Simulation summary

HSE06 gives K3Si3B2O10Br in C2 a calculated least direct gap of 6.41 eV.
r2SCAN gives Li7 Mg1 in P6̄m2 (biaxially strained by +1.6% in the (0001) plane) (remark: doubtful: the k-mesh, or the interpolation on it, may be too coarse) an energy relative to the unstrained cell of 1.321 meV/atom and a mean in-plane stress, positive in tension of 0.510 GPa.
r2SCAN predicts that P2 Rh2 Tb1 in P4/nmm has a volume of 15.9 Å³/atom.
r2SCAN+D3(BJ) predicts that a 2D sheet of Bi2 In1 S6 Sb1 has a hole mass (harmonic mean over directions) of 1.032 m_e.
HSE06 gives Al1 As1 Te3 Zn3 in R3m a calculated band gap of 2.18 eV.
r2SCAN+rVV10 gives Br6 Li2 Ti1 in P3̄1m a formation energy of -1.46 eV/atom.
r2SCAN gives Ba1 Ge3 O9 Sn1 in P6̄c2 a calculated least direct gap of 3.83 eV.
LDA predicts that BaSr3N2Br2 in Pm (remark: doubtful: it includes the strain energy of another functional's geometry) has an energy of mixing from Sr2NBr and Ba2NBr in the R-3m structure of 12.86 meV/atom.
Experimentally, KCl (Fm-3m) has a band gap of 8.4 eV (rocksalt). DD-RSH-CAM gives rock-salt KCl in Fm-3m a calculated band gap of 9.21 eV.
HSE06, of the electrons alone, at long wavelengths predicts that NiAs-type BeSe has a birefringence of 0.125 and a refractive index of 3.178.
r2SCAN predicts that Hf1 U2 in P6/mmm (remark: the magnetic order is undecided) has a largest atomic moment of 0.93 μB and a size of the spin polarisation at Fermi level of 9 %.
r2SCAN+rVV10 gives Na1 Ni2 O6 Te1 in R3 a density of 5.70 g/cm³ and a cohesive energy of 4.35 eV/atom.